r²SCAN+rVV10 predicts that Co1 Cu3 La4 (Pmm2) has a unit-cell volume of 380.0 Å³, a number of atoms in the cell of 16 and a volume per atom of 23.75 Å³.
PBE gives C1 N2 Ta2 Zr1 (Pm) a volume of the unit cell (6 atoms) of 74.51 Å³.
r2SCAN gives HfTiN2O (I4mm) a unit-cell volume of 156.8 Å³, a number of formula units Z of 2 and a volume per atom of 15.68 Å³.
PET-OMat-S (machine-learned potential) gives Pd1 Si1 Ti1 (F-43m) a unit cell volume (Z = 4) of 202.6 Å³ and a volume per atom of 16.89 Å³.
r2SCAN gives CSi5 (Cmc21) a volume of the conventional unit cell (24 atoms) of 427.4 Å³.
PBEsol gives β-lanthanum metal a unit cell volume of 135.2 Å³ and a number of atoms in the cell of 4.
PET-OMat-S (machine-learned potential) predicts that Co4 Fe3 Mn5 Si4 (P-43m) has a volume of the unit cell of 176.1 Å³ and a number of formula units Z of 1.
r2SCAN predicts that Au1 B1 Ni3 Y1 (P6/mmm) has a cell volume V (12 atoms) of 161.8 Å³.
PET-OMAD-S (machine-learned potential) gives Cu3 Ge1 In2 (Amm2) a volume of the unit cell of 195.2 Å³ and a number of atoms in the cell of 12.
MACE-MPA-0 (machine-learned potential) predicts that Nb1 Ta4 (P-1) has a unit cell volume of 91.56 Å³ and a number of formula units Z of 1.
r2SCAN predicts that ZnAl2SnSb4 (I-4) has a unit cell volume of 487.0 Å³ and a number of formula units Z of 2.
EAM (force field) gives Cu1 Mo6 Ti5 (Immm) a volume of the unit cell (Z = 2) of 385.0 Å³.
r2SCAN gives Cd5 S1 Se4 (R3m) a cell volume V (hexagonal axes) of 843.9 Å³ and a number of formula units Z of 3.
HSE06+D3 predicts that Bi1 S4 Sb1 (Cm) has a unit cell volume of 577.9 Å³ and a number of formula units Z of 4.
BEEF-vdW predicts that Ge2STeSe2 (Cm) (remark: doubtful: it relaxed to a cell whose proportions differ from the given one's by over 8%) has a unit cell volume of 434.3 Å³ and a number of formula units Z of 2.
r2SCAN predicts that Li7U2N6 (Cmmm) has a cell volume V of 411.6 Å³ and a number of atoms in the cell of 30.
PBEsol gives Sr2NiPt3Si4 (P-4m2) a cell volume of 175.6 Å³ and a number of atoms in the cell of 10.
r2SCAN gives Br1 Cl1 Cs2 O4 (I-42m) a unit cell volume of 428.8 Å³, a number of atoms in the cell of 16 and a volume per atom of 26.80 Å³.
PBEsol gives BaMnSb2 (I4/mmm) (remark: not the ground state) a volume of the unit cell of 459.3 Å³ and a number of atoms in the cell of 16.
PET-OMAD-S (machine-learned potential) predicts that In4 P3 Sb1 (P-43m) has a cell volume of 220.0 Å³, a number of formula units Z of 1 and a volume per atom of 27.50 Å³.
HISS gives Mn1 Pt5 (Cmmm) a unit-cell volume of 180.9 Å³ and a number of atoms in the cell of 12.
LDA gives C2 Hg1 N2 Pd1 (I4/mmm) a volume of the unit cell of 182.4 Å³ and a number of formula units Z of 2.
r2SCAN predicts that Li6Mn2ON2S (P-1) has a unit cell volume (Z = 2) of 277.9 Å³.
r2SCAN predicts that Cd6 S5 Te1 (P1) has a unit cell volume (Z = 1) of 286.3 Å³.